Calculated properties

| Compound | Functional | TD [K] | experiment |
|---|---|---|---|
| hcp rhenium | HSE06 hybrid DFT | 410 | Debye temperature = 430 K (calorimetric, low-temperature limit) |